Computed values

Task: estimate the r²SCAN result for the (010) surface of DyGa (space group Cmcm).
Answer: r2SCAN molecular adsorption energy of NH3 -0.95 eV

Task: estimate the r²SCAN result for the (001) surface plane of TiSiGe (space group P2/c) (t_film = 8.4 Å).
Answer: nearest-neighbor distance averaged over all atoms 2.482 Å, film thickness measured between the outermost atomic centers 7.822 Å and minimum distance between any two atoms 2.319 Å

Q: What does r²SCAN give for W14TiHf (space group Cmmm)?
A: The interband ε2 at 0.5 eV is 64, the interband ε2 at 0.75 eV is 36, the interband ε2 at 1 eV is 36, the interband ε2 at 1.25 eV is 36, the interband ε2 at 1.5 eV is 34 and the interband ε2 at 2 eV is 24.

Q: What does GGA-PBEsol give for Ga4InP2As3 (space group R3m) (-2.4% (0001) biaxial strain)?
A: The calculated E_gap is 0.6 eV.

Task: estimate the r²SCAN result for GaFe3 (space group Pm-3n).
Answer: perceptual lightness L* 82, color coordinate a* -2, b* value 6 and CIELAB chroma 7

Q: What does r²SCAN give for GaRu3Ti2 (space group P4/mmm)?
A: The interband ε2 averaged over 800–2500 nm is 9.4.

Q: What does LDA give for LaCoAs (space group I41md) (on the lattice of LaRhAs)?
A: The net magnetic moment μ is 0.1 μB/atom.

Task: estimate the r2SCAN+rVV10 result for BaCaZnTe3 (space group Cmcm).
Answer: C44 0.4 GPa, C55 21.5 GPa and C66 29.4 GPa

Q: What does r2SCAN+U give for MoHfO4 (space group C2/m)?
A: The shear modulus is 101 GPa and the tensile modulus is 264 GPa.

Task: estimate the GGA-PBEsol result for SrMgAgAuZn (space group C2).
Answer: mean atomic volume 22 Å3/atom

Q: What does r²SCAN give for Ti2RhSe4 (space group C2/m)?
A: The real dielectric function ε1(633 nm) is -0.06 and the imaginary part of the dielectric constant at a wavelength of 633 nm is 12.

Q: What does r²SCAN give for Zn2AuMn (space group F-43m)?
A: The ΔHf is -0.2 eV atom⁻¹.